{"compound": "monoclinic MnZrSe3", "space_group": "P21/m", "system": "calculated at 300 K", "method": "r²SCAN+rVV10", "lattice thermal conductivity (κl) along [100] [W/m·K]": 1.2, "lattice thermal conductivity along the b axis [W/m·K]": 2.4, "lattice thermal conductivity along the c axis [W/m·K]": 1.6}